Cs2BiReO6 (C2/c) | DFT-r2SCAN | volume of the unit cell: 925.6 Å³ | number of atoms in the cell: 40
CsSmZnTe3 (Cmcm) | DFT-HSE06 | volume of the unit cell: 916.1 Å³ | number of atoms in the cell: 24 | volume per atom: 38.17 Å³
Zr3Ga (P63/mmc) | PET-OMat-S (machine-learned potential) | volume of the unit cell: 166.4 Å³ | number of atoms in the cell: 8
PtTi (R-3m) | DFT-PBEsol | volume of the unit cell (hexagonal axes, Z = 3): 91.94 Å³ | volume per atom: 15.32 Å³
Ti2CAl MAX phase (P63/mmc) | DFT-PBE | volume of the unit cell: 112.0 Å³ | number of formula units Z: 2 | volume per atom: 14.00 Å³
iridarsenite (IrAs2) | DFT-PBE | volume of the unit cell: 216.6 Å³ | number of atoms in the cell: 12
V4Mo2C3As3 (C2/c) | DFT-r2SCAN | volume of the unit cell: 590.9 Å³ | number of formula units Z: 4 | volume per atom: 12.31 Å³
NbSi (Cmcm) | DFT-r2SCAN | volume of the unit cell (Z = 4): 122.8 Å³
Sc6SnGe2Te3 (C2/m) | DFT-r2SCAN | volume of the unit cell: 580.8 Å³ | number of atoms in the cell: 24 | volume per atom: 24.20 Å³
HfZrAg2 (P4mm) | PET-OMAD-S (machine-learned potential) | volume of the unit cell: 76.34 Å³ | number of formula units Z: 1
OsMoRe2O12 (P4/mmm) | DFT-r2SCAN | volume of the unit cell: 211.7 Å³ | number of formula units Z: 1
Y2MgAl (P4/mmm) | DFT-PBEsol | volume of the unit cell: 98.05 Å³ | number of atoms in the cell: 4 | volume per atom: 24.51 Å³
FePtPdCo (I-4m2) | DFT-PBEsol | volume of the unit cell: 104.4 Å³ | number of atoms in the cell: 8 | volume per atom: 13.05 Å³
Cd2HgS3 (Cmc21) | DFT-HSE06 | volume of the unit cell: 615.8 Å³ | number of formula units Z: 4
Sr4Zn4Bi3AsF4 (I4mm) | DFT-PBEsol | volume of the unit cell: 682.2 Å³ | number of formula units Z: 2
ZnCdGa (P4/nmm) | PET-MAD-S 1.6 (machine-learned potential) | volume of the unit cell: 110.9 Å³ | number of atoms in the cell: 6